Calculated properties

Compound  Space group  Theory  Result
AsGa2N3  R3, #146  PET-MAD-S 1.6 (machine-learned potential)  unit cell volume (hexagonal axes) 448.9 Å³; number of formula units Z 6
GaInScY  P4mm, #99  PBEsol  volume of the unit cell (Z = 1) 87.05 Å³
Al5CuLa2Pd2  Ibam, #72  r²SCAN  conventional cell volume (40 atoms) 789.2 Å³
AlGaO2S2Zn  C2, #5  B1WC  conventional cell volume (14 atoms) 225.2 Å³
AsB4P3  Amm2, #38  revTPSS  cell volume 194.0 Å³; number of formula units Z 2
La3Se4  I-43d  r2SCANh  volume of the unit cell 751.8 Å³; number of atoms in the cell 28; volume per atom 26.85 Å³
GaLi2Se4Tl  I-4, #82  PET-OMAD-S+D3(BJ) (machine-learned potential)  cell volume 379.2 Å³; number of formula units Z 2; volume per atom 23.70 Å³
ordered Hf0.25Ti0.75Se2  P-3m1, #164  rev-vdW-DF2  cell volume V (12 atoms) 266.5 Å³